- Cr2SiO4 (Fddd): r2SCAN+U with the gap of HSE06, with independent particles optical constant k of the film at 248 nm 0.10, film refractive index at 248 nm 2.22
- NbW5B3 (Ima2): r2SCAN+rVV10, with independent particles optical constant k of the film at 248 nm 2.64, film refractive index at 248 nm 2.68
- RhY<sub>3</sub>Si<sub>3</sub> (C2/m): r2SCAN, with independent particles optical constant k of the film at 248 nm 2.02, film refractive index at 248 nm 2.14
- NdCoSi (P4/nmm): r2SCAN, with independent particles optical constant k of the film at 248 nm 2.09, film refractive index at 248 nm 2.25